Calculated properties

1. KBaUO4 [No. 107]: r2SCAN+U maximum local spin magnetic moment μ_spin within a sphere 0.86 μB
2. tetragonal AgGaSe2(103)/tetragonal AgAlSe2(103) interface, lattice match 4: r2SCAN+rVV10 interface separation work (W_sep) 1.35 J/m², minimum atom–atom separation across the interface 2.39 Å, dipole-induced energy shift at the interface -0.59 eV
3. NbCoPd [Cmcm]: r2SCAN + spin-orbit coupling orbital moment μL of Nb for b-axis magnetisation -0.008 μB, orbital moment μL of Co for b-axis magnetisation 0.053 μB, orbital moment μL of Pd for b-axis magnetisation 0.002 μB, μ_orb of Nb (spins ∥ c) 0.001 μB, μ_orb of Co (spins ∥ c) 0.057 μB, μ_orb of Pd (spins ∥ c) 0.003 μB
4. MgZrN2 [No. 141]: DFT-r2SCAN bulk modulus K 198 GPa
5. NbWCr2 [No. 225]: DFT-r2SCAN heat of formation 0.14 eV/atom
6. TaMoIr2 [No. 65]: PET-OMAD-S (machine-learned potential) heat of formation -0.45 eV/atom
7. HfPd6Cu [No. 123]: DFT-r2SCAN Drude plasma frequency 4.49 eV, root-mean-square Fermi velocity 4.15 ×10⁵ m/s, ρλ 11.9 ×10⁻¹⁶ Ω m², lowest plasma frequency ωp 4.20 eV, maximum plasma frequency 4.62 eV, best-axis ρλ 11.4 ×10⁻¹⁶ Ω m²
8. Ta4TiPt3 [Cmmm]: DFT-PBEsol heat of formation -0.52 eV/atom
9. Ag5Sn [No. 189], under biaxial strain of -1% in the (0001) plane: DFT-HSE06 frequency of the lowest Γ-point optical mode (negative values denote imaginary frequencies) 61.90 cm-1
10. La3Co2Ni4 [No. 12]: DFT-r2SCAN density of states at the Fermi level 0.49 per eV per atom
11. GdIr2Ga2 [No. 139], under uniaxial strain of +1% in the [001] direction: DFT-HSE06 electronic DOS in a window of about ±0.2 eV centered on the Fermi energy 0.391 states/eV per atom, spin polarization near the Fermi level -10.75 %, maximum site-projected spin moment 7.147 μB, strain-induced change in total energy 0.883 meV/atom, tension-positive uniaxial stress 1.553 GPa
12. magnesium telluromolybdate (MgMoTeO6) [No. 18]: r2SCAN and r2SCAN+rVV10 largest component of the Pockels tensor 4.15 pm/V, largest EO figure of merit n³r 32.6 pm/V, maximum n³r/ε with ε along the applied field 3.13 pm/V
13. Rh(111) on BaO-ended BaSnO3(001) (cubic perovskite structure): r2SCAN+rVV10 (remark: this method failed a lab check: a work of adhesion's change between two substrates) work of interfacial separation per unit area 0.89 J/m², min(W_sep, 2γ_metal) 0.89 J/m², contact angle 132 degrees
14. TaNb2HfC4 [No. 156]: PET-OMat-S (machine-learned potential) frequency of the lowest Γ-point optical mode (negative values denote imaginary frequencies) 86.15 cm-1
15. Ba3PtSb2 [Pnma]: DFT-r2SCAN net magnetization 0.00 μB/atom
16. ordered W0.75Mo0.25S2 [No. 187], S vacancy (V_S), 2h position, fractional coordinates 1/3, 2/3, 0.44: r2SCAN+rVV10 with HSE06 band edges N_unpaired (q = 0) 0.00, N_unpaired (q = -1) 1